Simulation summary

We ran r2SCAN on La6ScGe2S14 [P3, trigonal] and found that its second-order elastic constant C15 is 1.2 GPa.
When Am2OCl8 [Immm, orthorhombic] is calculated with r²SCAN+rVV10, the second-order elastic constant C44 is 3.1 GPa, the second-order elastic constant C55 is 4.4 GPa and the second-order elastic constant C66 is 1.3 GPa.
We ran r2SCAN on LaRuAl11 [C2/m, monoclinic] and found that its second-order elastic constant C11 is 185 GPa, its second-order elastic constant C12 is 59.4 GPa, its second-order elastic constant C13 is 62.0 GPa, its second-order elastic constant C22 is 199 GPa, its second-order elastic constant C23 is 67.3 GPa and its second-order elastic constant C33 is 126 GPa.
We ran r²SCAN+rVV10 on Cs4PbO3 [P2_1, monoclinic] and found that its second-order elastic constant C44 is 0.0 GPa, its second-order elastic constant C55 is 10.1 GPa, its second-order elastic constant C66 is 5.7 GPa, its second-order elastic constant C15 is 1.0 GPa, its second-order elastic constant C25 is -2.4 GPa and its second-order elastic constant C35 is -1.1 GPa.
When Co2HfSi [Cmcm, orthorhombic] is calculated with r2SCAN, the second-order elastic constant C44 is 115 GPa, the second-order elastic constant C55 is 141 GPa and the second-order elastic constant C66 is 154 GPa.
When Sr2TiO3F2 [P4/nmm] is calculated with r2SCAN, the second-order elastic constant C11 is 178 GPa, the second-order elastic constant C12 is 72.7 GPa, the second-order elastic constant C13 is 75.5 GPa, the second-order elastic constant C33 is 115 GPa, the second-order elastic constant C44 is 39.8 GPa and the second-order elastic constant C66 is 69.7 GPa.
When CsI2Br [Pnma, orthorhombic] is calculated with r²SCAN+rVV10, the second-order elastic constant C44 is 6.1 GPa, the second-order elastic constant C55 is 9.1 GPa and the second-order elastic constant C66 is 5.8 GPa.
When Sr3Al2O6 [I4/mmm, tetragonal] is calculated with r2SCAN, the second-order elastic constant C11 is 210 GPa, the second-order elastic constant C12 is 146 GPa, the second-order elastic constant C13 is 63.5 GPa, the second-order elastic constant C33 is 242 GPa, the second-order elastic constant C44 is 73.8 GPa and the second-order elastic constant C66 is 148 GPa.
We ran r2SCAN on Mg2Ni2Al [Immm, orthorhombic] and found that its second-order elastic constant C44 is 31.6 GPa, its second-order elastic constant C55 is 48.6 GPa and its second-order elastic constant C66 is 57.0 GPa.
We ran r²SCAN+rVV10 on Tm2Te5O13 [P-1, triclinic] and found that its second-order elastic constant C11 is 156 GPa, its second-order elastic constant C12 is 27.3 GPa, its second-order elastic constant C13 is 19.0 GPa, its second-order elastic constant C22 is 105 GPa, its second-order elastic constant C23 is 19.1 GPa and its second-order elastic constant C33 is 86.5 GPa.
When TlCuPSe3 [P21/c] is calculated with r2SCAN, the second-order elastic constant C11 is 29.0 GPa, the second-order elastic constant C12 is 26.6 GPa, the second-order elastic constant C13 is 15.0 GPa, the second-order elastic constant C22 is 31.4 GPa, the second-order elastic constant C23 is 20.9 GPa and the second-order elastic constant C33 is 37.1 GPa.
When BaIr2Si2 [P2_1/c, monoclinic] is calculated with r2SCAN, the second-order elastic constant C11 is 205 GPa, the second-order elastic constant C12 is 109 GPa, the second-order elastic constant C13 is 93.7 GPa, the second-order elastic constant C22 is 154 GPa, the second-order elastic constant C23 is 109 GPa and the second-order elastic constant C33 is 185 GPa.
We ran r2SCAN on Y6SnAs3S2 [C2/m, monoclinic] and found that its second-order elastic constant C11 is 171 GPa, its second-order elastic constant C12 is 30.2 GPa, its second-order elastic constant C13 is 31.9 GPa, its second-order elastic constant C22 is 135 GPa, its second-order elastic constant C23 is 67.4 GPa and its second-order elastic constant C33 is 136 GPa.
We ran r2SCAN on Pd5SnGe [P4/mmm] and found that its second-order elastic constant C11 is 224 GPa, its second-order elastic constant C12 is 145 GPa, its second-order elastic constant C13 is 126 GPa, its second-order elastic constant C33 is 237 GPa, its second-order elastic constant C44 is 70.4 GPa and its second-order elastic constant C66 is 80.3 GPa.
We ran r²SCAN+U on Ni2MnV3(PO4)6 [P1, triclinic] and found that its second-order elastic constant C45 is -4.3 GPa, its second-order elastic constant C46 is 0.4 GPa and its second-order elastic constant C56 is 10.0 GPa.
When Ca2MgN2 [P2_1/c, monoclinic] is calculated with r2SCAN, the second-order elastic constant C46 is 34.1 GPa.
When Sn5S6 [C2/m, monoclinic] is calculated with r²SCAN+rVV10, the second-order elastic constant C46 is 13.2 GPa.
We ran r²SCAN+rVV10 on Bi4MnSe7 [C2/m] and found that its second-order elastic constant C46 is -0.2 GPa.
When Y2Ir6B [Fm-3m, cubic] is calculated with r2SCAN, the second-order elastic constant C11 is 385 GPa, the second-order elastic constant C12 is 166 GPa and the second-order elastic constant C44 is 132 GPa.
When Sr3NbO6 [P21/c] is calculated with r2SCAN, the second-order elastic constant C11 is 173 GPa, the second-order elastic constant C12 is 85.5 GPa, the second-order elastic constant C13 is 72.5 GPa, the second-order elastic constant C22 is 174 GPa, the second-order elastic constant C23 is 64.8 GPa and the second-order elastic constant C33 is 155 GPa.
When V7Si [I4/mmm] is calculated with r2SCAN, the second-order elastic constant C11 is 281 GPa, the second-order elastic constant C12 is 155 GPa, the second-order elastic constant C13 is 159 GPa, the second-order elastic constant C33 is 272 GPa, the second-order elastic constant C44 is 47.7 GPa and the second-order elastic constant C66 is 63.0 GPa.
We ran r²SCAN+U on MnNbF6 [P-1] and found that its second-order elastic constant C11 is 22.3 GPa, its second-order elastic constant C12 is -7.4 GPa, its second-order elastic constant C13 is 12.6 GPa, its second-order elastic constant C22 is 30.7 GPa, its second-order elastic constant C23 is 17.4 GPa and its second-order elastic constant C33 is 56.4 GPa.
We ran r2SCAN on Sc3TaO7 [Cmcm] and found that its second-order elastic constant C11 is 282 GPa, its second-order elastic constant C12 is 98.9 GPa, its second-order elastic constant C13 is 148 GPa, its second-order elastic constant C22 is 363 GPa, its second-order elastic constant C23 is 111 GPa and its second-order elastic constant C33 is 333 GPa.
We ran r2SCAN on MnPt5Bi [P4/mmm, tetragonal] and found that its second-order elastic constant C11 is 240 GPa, its second-order elastic constant C12 is 151 GPa, its second-order elastic constant C13 is 137 GPa, its second-order elastic constant C33 is 223 GPa, its second-order elastic constant C44 is 56.8 GPa and its second-order elastic constant C66 is 101 GPa.
When ZrCoPdIn [F-43m, cubic] is calculated with r2SCAN, the second-order elastic constant C11 is 192 GPa, the second-order elastic constant C12 is 120 GPa and the second-order elastic constant C44 is 88.6 GPa.
When Pd6Pt2Bi [C2/m, monoclinic] is calculated with r2SCAN, the second-order elastic constant C44 is 45.5 GPa, the second-order elastic constant C55 is 68.7 GPa, the second-order elastic constant C66 is 63.4 GPa, the second-order elastic constant C15 is -0.7 GPa, the second-order elastic constant C25 is 0.8 GPa and the second-order elastic constant C35 is 1.2 GPa.
We ran r2SCAN on CaIrPdSi2 [I-4m2, tetragonal] and found that its second-order elastic constant C11 is 201 GPa, its second-order elastic constant C12 is 69.1 GPa, its second-order elastic constant C13 is 101 GPa, its second-order elastic constant C33 is 205 GPa, its second-order elastic constant C44 is 77.4 GPa and its second-order elastic constant C66 is 46.4 GPa.
When Y2Zn3Sn3 [Pmmm, orthorhombic] is calculated with r2SCAN, the second-order elastic constant C44 is 25.4 GPa, the second-order elastic constant C55 is 32.9 GPa and the second-order elastic constant C66 is 42.4 GPa.
When ZrFe5Si3 [P4/mmm] is calculated with r2SCAN, the second-order elastic constant C11 is 224 GPa, the second-order elastic constant C12 is 118 GPa, the second-order elastic constant C13 is 149 GPa, the second-order elastic constant C33 is 222 GPa, the second-order elastic constant C44 is 128 GPa and the second-order elastic constant C66 is 119 GPa.
When Ba2RhZn3 [Fmmm, orthorhombic] is calculated with r2SCAN, the second-order elastic constant C44 is 13.4 GPa, the second-order elastic constant C55 is 9.7 GPa and the second-order elastic constant C66 is 13.3 GPa.
We ran r2SCAN on ThCr2Si2-type YIr2Si2 and found that its second-order elastic constant C11 is 337 GPa, its second-order elastic constant C12 is 146 GPa, its second-order elastic constant C13 is 104 GPa, its second-order elastic constant C33 is 312 GPa, its second-order elastic constant C44 is 109 GPa and its second-order elastic constant C66 is 156 GPa.
When CaVF6 [P-1, triclinic] is calculated with r²SCAN+U, the second-order elastic constant C45 is 0.2 GPa, the second-order elastic constant C46 is -7.4 GPa and the second-order elastic constant C56 is -13.6 GPa.